Computed values

CsClF6 (R-3m) was studied in PBEsol (remark: doubtful: two programs disagree under PBEsol), where its unit cell volume (hexagonal axes) equals 439.7 Å³ and its number of formula units Z equals 3.
Within GFN1-xTB (tight binding), Nb6Mo intermetallic (C2/m) is found to have a unit cell volume of 259.5 Å³, a number of atoms in the cell of 14 and a volume per atom of 18.53 Å³.
SiC (P63/mmc) was studied in r²SCAN+D3(BJ), where its unit cell volume (4 atoms) equals 64.71 Å³.
Be3PbS3Se (Pmm2) was studied in PET-OMat-S (machine-learned potential), where its unit cell volume (8 atoms) equals 153.1 Å³.
Within MACE-MPA-0 (machine-learned potential), FeIr2Mg3 (P4/mmm) (remark: not the ground state) is found to have a unit cell volume of 91.25 Å³ and a number of formula units Z of 1.
Ga4Ge2TeSe (I-4) was studied in MS-PBEl, where its unit cell volume equals 411.1 Å³ and its number of formula units Z equals 2.
the barium silver zinc oxide BaAgZnO3 (Cm) was studied in r²SCAN, where its unit cell volume equals 804.5 Å³ and its number of formula units Z equals 8.
Within r²SCAN, ScRu2Ga2 intermetallic (P4/mbm) is found to have a unit cell volume (10 atoms) of 151.2 Å³ and a volume per atom of 15.12 Å³.
Ru2SrBGe2 (P4/mmm) was studied in AM05, where its unit cell volume equals 97.26 Å³, its number of formula units Z equals 1 and its volume per atom equals 16.21 Å³.
PuNi3-type ThFe3 (R-3m) was studied in r²SCAN, where its unit cell volume (hexagonal axes, Z = 9) equals 589.7 Å³.
Within r²SCAN, La7Sn3N2 (Cmmm) is found to have a unit cell volume of 662.4 Å³, a number of formula units Z of 2 and a volume per atom of 27.60 Å³.
Within r²SCAN+D3(BJ), Zr3S2Se4 (P-3m1) is found to have a unit cell volume (Z = 1) of 221.2 Å³.